rutile iridium(IV) oxide by r²SCAN => volume of the conventional unit cell 63.66 Å³, number of formula units Z 2, volume per atom 10.61 Å³
1T-TiTe2 in P-3m1 by PBE0 => cell volume 87.51 Å³, number of atoms in the cell 3
SnS (stannous sulfide) in I4_1md by GGA-PBEsol => unit cell volume (Z = 4) 190.7 Å³
BaSr3HfSnO7S in C2/m by r²SCAN => unit-cell volume (Z = 4) 923.4 Å³
BaSr2Sc2S6 in I4mm by GGA-PBEsol => cell volume (22 atoms) 559.3 Å³, volume per atom 25.42 Å³
PbAc2I2 in R-3m by r2SCAN+rVV10 => unit cell volume (hexagonal axes) 666.9 Å³, number of formula units Z 3
YTiNbO6 in Cm by r²SCAN => volume of the conventional unit cell 232.4 Å³, number of formula units Z 2, volume per atom 12.91 Å³
Nb3Au in P4/mmm by PET-OMAD-S (machine-learned potential) => volume of the unit cell (Z = 1) 69.51 Å³, volume per atom 17.38 Å³
cubic hafnium(IV) oxide by GGA-PBE => volume of the conventional unit cell 128.6 Å³, number of formula units Z 4
Ba2SrGa2Sn2 in Immm by r²SCAN => conventional cell volume 473.1 Å³, number of formula units Z 2, volume per atom 33.79 Å³
Ti2GeC in R-3m by vdW-DF3-opt2 => cell volume (hexagonal axes, 12 atoms) 159.1 Å³, volume per atom 13.26 Å³
Ca6MgGa5 in Cmmm by r²SCAN => unit cell volume (Z = 2) 602.4 Å³
C15H16AlN3O in P-1 by r2SCAN+rVV10 => cell volume V (Z = 2) 655.9 Å³
Pt3CoSi4 in Cm by PET-OMat-S (machine-learned potential) => cell volume V (Z = 4) 461.0 Å³, volume per atom 14.40 Å³
MgHgZn3S5 in R3m by optB88-vdW => cell volume (hexagonal axes) 654.9 Å³, number of formula units Z 3
defect stannite zinc selenogallate by HSE => unit-cell volume (14 atoms) 340.3 Å³
MoTe2 in P21/m by r2SCAN+rVV10 => unit cell volume (12 atoms) 312.7 Å³
PdTeI in P4_2/mmc by r2SCAN+rVV10 => volume of the conventional unit cell 352.9 Å³, number of atoms in the cell 12
TaSiAs in P4/nmm by r²SCAN => unit-cell volume 96.48 Å³, number of atoms in the cell 6
BaGe2 (barium digermanide) in P6/mmm by HSEsol => unit cell volume 81.82 Å³, number of formula units Z 1, volume per atom 27.27 Å³
Hf2Ni21C6 in Fm-3m by GGA-PBE => unit-cell volume (116 atoms) 1147 Å³
HgSbAs in R3m by GGA-PBEsol => cell volume (hexagonal axes, Z = 3) 234.8 Å³
ScHf3Al8 in R3m by r²SCAN => unit-cell volume (hexagonal axes, 36 atoms) 622.1 Å³
R8 germanium by Tersoff (force field) (remark: doubtful) => unit cell volume (hexagonal axes, 24 atoms) 503.5 Å³